DFT results

Calculations on Mo3N4S7Cl4 [P1] with r²SCAN+rVV10 yield a volume of the unit cell of 417.1 Å³ and a number of atoms in the cell of 18.
Calculations on TiO2 [P3121] with PET-OMAD-S (machine-learned potential) yield a volume of the unit cell of 176.4 Å³, a number of formula units Z of 3 and a volume per atom of 19.60 Å³.
With r2SCAN, we obtain for KNp(SO4)2 [P-1] a volume of the unit cell of 318.5 Å³ and a number of formula units Z of 2.
Calculations on Ca3Ga3Si2SbO14 [P321] with r2SCAN yield a volume of the unit cell (23 atoms) of 285.2 Å³.
With r2SCAN, we obtain for BaLa2Th(BO3)4 [P-1] a volume of the unit cell (Z = 2) of 531.2 Å³.
Calculations on NpP [P-6m2] with r2SCAN yield a volume of the unit cell of 46.59 Å³, a number of atoms in the cell of 2 and a volume per atom of 23.29 Å³.
With PBE, we obtain for SrCu2O3 [Pmmn] a volume of the unit cell of 164.5 Å³ and a number of atoms in the cell of 12.
Calculations on TiFe3As4 [Pm] with r2SCAN yield a volume of the unit cell of 123.1 Å³ and a number of atoms in the cell of 8.